Computed values

According to r²SCAN, CsCmO$_2$ in P6$_3$/mmc has a hole effective mass in the ab plane of 4.9 mₑ.